YSc$_2$Pd$_4$In (space group R-3m, no. 166)
functional: r²SCAN
plasma frequency ω$_p$: 4.11 eV
Fermi velocity v$_F$ (rms): 4.84 ×10⁵ m/s
figure of merit ρ$_{0λ}$: 15.1 ×10⁻¹⁶ Ω m²
minimum plasma frequency: 3.96 eV
maximum plasma frequency: 4.38 eV
electrical resistivity times electron mean free path (ρ·λ) for transport along the best axis: 13.7 ×10⁻¹⁶ Ω m²

Cu5SnP (space group P4/mmm)
functional: r²SCAN
plasma frequency ω$_p$: 5.61 eV
Fermi velocity v$_F$ (rms): 8.19 ×10⁵ m/s
figure of merit ρ$_{0λ}$: 13.5 ×10⁻¹⁶ Ω m²
minimum plasma frequency: 5.10 eV
maximum plasma frequency: 5.85 eV
electrical resistivity times electron mean free path (ρ·λ) for transport along the best axis: 12.9 ×10⁻¹⁶ Ω m²

La$_4$PdPtI$_2$ (space group P2/m, no. 10)
functional: r2SCAN+rVV10
plasma frequency ω$_p$: 2.52 eV
Fermi velocity v$_F$ (rms): 3.04 ×10⁵ m/s
figure of merit ρ$_{0λ}$: 25.2 ×10⁻¹⁶ Ω m²
minimum plasma frequency: 0.90 eV
maximum plasma frequency: 3.05 eV
electrical resistivity times electron mean free path (ρ·λ) for transport along the best axis: 17.6 ×10⁻¹⁶ Ω m²

Ti$_2$NbRu (space group P4/mmm, no. 123)
functional: r²SCAN
plasma frequency ω$_p$: 5.00 eV
Fermi velocity v$_F$ (rms): 4.32 ×10⁵ m/s
figure of merit ρ$_{0λ}$: 9.08 ×10⁻¹⁶ Ω m²
minimum plasma frequency: 3.44 eV
maximum plasma frequency: 5.62 eV
electrical resistivity times electron mean free path (ρ·λ) for transport along the best axis: 7.04 ×10⁻¹⁶ Ω m²

LuTi$_2$Ga$_4$ (space group I4/mmm, no. 139)
functional: r²SCAN
plasma frequency ω$_p$: 2.82 eV
Fermi velocity v$_F$ (rms): 3.26 ×10⁵ m/s
figure of merit ρ$_{0λ}$: 21.3 ×10⁻¹⁶ Ω m²
minimum plasma frequency: 2.73 eV
maximum plasma frequency: 2.98 eV
electrical resistivity times electron mean free path (ρ·λ) for transport along the best axis: 20.2 ×10⁻¹⁶ Ω m²

CaRhPt$_2$B (space group P4/mmm, no. 123)
functional: r²SCAN
plasma frequency ω$_p$: 2.18 eV
Fermi velocity v$_F$ (rms): 5.72 ×10⁵ m/s
figure of merit ρ$_{0λ}$: 73.0 ×10⁻¹⁶ Ω m²
minimum plasma frequency: 1.82 eV
maximum plasma frequency: 2.77 eV
electrical resistivity times electron mean free path (ρ·λ) for transport along the best axis: 46.9 ×10⁻¹⁶ Ω m²

BaLa$_2$Cu$_6$ (space group P6/mmm, no. 191)
functional: r²SCAN
plasma frequency ω$_p$: 4.55 eV
Fermi velocity v$_F$ (rms): 5.49 ×10⁵ m/s
figure of merit ρ$_{0λ}$: 13.7 ×10⁻¹⁶ Ω m²
minimum plasma frequency: 3.59 eV
maximum plasma frequency: 4.96 eV
electrical resistivity times electron mean free path (ρ·λ) for transport along the best axis: 12.0 ×10⁻¹⁶ Ω m²

Ca$_3$Cu$_2$Zn$_9$ (space group Immm, no. 71)
functional: r²SCAN
plasma frequency ω$_p$: 4.81 eV
Fermi velocity v$_F$ (rms): 6.56 ×10⁵ m/s
figure of merit ρ$_{0λ}$: 15.0 ×10⁻¹⁶ Ω m²
minimum plasma frequency: 4.36 eV
maximum plasma frequency: 5.35 eV
electrical resistivity times electron mean free path (ρ·λ) for transport along the best axis: 12.4 ×10⁻¹⁶ Ω m²

Ba$_7$Ga$_4$Ge$_9$ (space group Fmm2, no. 42)
functional: r²SCAN
plasma frequency ω$_p$: 1.59 eV
Fermi velocity v$_F$ (rms): 2.68 ×10⁵ m/s
figure of merit ρ$_{0λ}$: 62.3 ×10⁻¹⁶ Ω m²
minimum plasma frequency: 0.90 eV
maximum plasma frequency: 2.38 eV
electrical resistivity times electron mean free path (ρ·λ) for transport along the best axis: 31.3 ×10⁻¹⁶ Ω m²

FeCo$_3$Ir$_4$ (space group I4/mmm, no. 139)
functional: r²SCAN
plasma frequency ω$_p$: 5.81 eV
Fermi velocity v$_F$ (rms): 4.21 ×10⁵ m/s
figure of merit ρ$_{0λ}$: 6.93 ×10⁻¹⁶ Ω m²
minimum plasma frequency: 4.98 eV
maximum plasma frequency: 6.19 eV
electrical resistivity times electron mean free path (ρ·λ) for transport along the best axis: 6.26 ×10⁻¹⁶ Ω m²

La$_5$Ge$_5$Si$_2$ (space group C2/m, no. 12)
functional: r²SCAN
plasma frequency ω$_p$: 2.74 eV
Fermi velocity v$_F$ (rms): 4.06 ×10⁵ m/s
figure of merit ρ$_{0λ}$: 28.6 ×10⁻¹⁶ Ω m²
minimum plasma frequency: 1.98 eV
maximum plasma frequency: 3.15 eV
electrical resistivity times electron mean free path (ρ·λ) for transport along the best axis: 23.3 ×10⁻¹⁶ Ω m²

Mo3Mn3B8 (space group Pmm2)
functional: r²SCAN
plasma frequency ω$_p$: 3.50 eV
Fermi velocity v$_F$ (rms): 3.48 ×10⁵ m/s
figure of merit ρ$_{0λ}$: 15.4 ×10⁻¹⁶ Ω m²
minimum plasma frequency: 1.32 eV
maximum plasma frequency: 4.32 eV
electrical resistivity times electron mean free path (ρ·λ) for transport along the best axis: 10.6 ×10⁻¹⁶ Ω m²

Ca4Rh7Sn6 (space group Im-3m)
functional: r²SCAN
plasma frequency ω$_p$: 2.87 eV
Fermi velocity v$_F$ (rms): 4.26 ×10⁵ m/s
figure of merit ρ$_{0λ}$: 26.6 ×10⁻¹⁶ Ω m²

NiCu (space group Pnma, no. 62)
functional: r²SCAN
plasma frequency ω$_p$: 5.33 eV
Fermi velocity v$_F$ (rms): 4.09 ×10⁵ m/s
figure of merit ρ$_{0λ}$: 10.4 ×10⁻¹⁶ Ω m²
minimum plasma frequency: 5.27 eV
maximum plasma frequency: 5.41 eV
electrical resistivity times electron mean free path (ρ·λ) for transport along the best axis: 9.51 ×10⁻¹⁶ Ω m²

Ti$_6$Sn$_2$C (space group P-3m1, no. 164)
functional: r²SCAN
plasma frequency ω$_p$: 0.94 eV
Fermi velocity v$_F$ (rms): 1.11 ×10⁵ m/s
figure of merit ρ$_{0λ}$: 69.1 ×10⁻¹⁶ Ω m²
minimum plasma frequency: 0.85 eV
maximum plasma frequency: 0.98 eV
electrical resistivity times electron mean free path (ρ·λ) for transport along the best axis: 64.9 ×10⁻¹⁶ Ω m²

RhRuTe6 (space group P-1)
functional: r2SCAN+rVV10
plasma frequency ω$_p$: 2.61 eV
Fermi velocity v$_F$ (rms): 3.75 ×10⁵ m/s
figure of merit ρ$_{0λ}$: 28.6 ×10⁻¹⁶ Ω m²
minimum plasma frequency: 2.21 eV
maximum plasma frequency: 2.94 eV
electrical resistivity times electron mean free path (ρ·λ) for transport along the best axis: 23.4 ×10⁻¹⁶ Ω m²